We ran rev-vdW-DF2 on tetragonal TiSiTe (space group P4/nmm, no. 129) and found that its magnetic moment is 0.00 μB/atom.
We ran r2SCAN+rVV10 on BaPr4Pt5 (space group Cmcm) (remark: 4f moments left out) and found that its magnetic moment is 0.00 μB/atom.
When Pr4Sc5Rh7O24 (space group P1) is calculated with DFT-r2SCAN (remark: 4f moments left out), the magnetic moment is 0.00 μB/atom.
When orthorhombic YGe₂ (space group Cmcm, no. 63) is calculated with DFT-r2SCAN, the magnetic moment is 0.00 μB/atom.
We ran DFT-r2SCAN on orthorhombic lithium metagermanate (space group Cmc2₁, no. 36) and found that its magnetic moment is 0.00 μB/atom.
When monoclinic lead tetrachloride (space group P2₁/c, no. 14) is calculated with DFT-PBE, the magnetic moment is 0.00 μB/atom.
When Fe3O4 (space group Cmmm) is calculated with DFT-r2SCAN, the magnetic moment is 0.00 μB/atom. When Fe3O4 (spinel, Fd-3m) is measured, the saturation moment per atom is 0.6 μB.
We ran r2SCAN+rVV10 on orthorhombic Cs₃TlBr₄ (space group Pmm2, no. 25) and found that its magnetic moment is 0.00 μB/atom.
When orthorhombic Fe₃CoB₂ (space group Pma2, no. 28) is calculated with DFT-r2SCAN, the magnetic moment is 1.40 μB/atom.
When triclinic Be₂Al₂S₅ (space group P1, no. 1) is calculated with DFT-r2SCAN, the magnetic moment is 0.00 μB/atom.
We ran DFT-r2SCAN on orthorhombic TiGeO₄ (space group Pnc2, no. 30) and found that its magnetic moment is 0.00 μB/atom.
We ran DFT-r2SCAN on tetragonal AuTl₂ (space group I4/mcm, no. 140) and found that its magnetic moment is 0.00 μB/atom.